We ran HSE06 + spin-orbit coupling on electrons in Al2SbAs (I-42d) and found that its highest power factor over relaxation time (with a coefficient of at least 100 microvolt per K, 900 K) is 57 ×10¹⁰ W/(m K² s).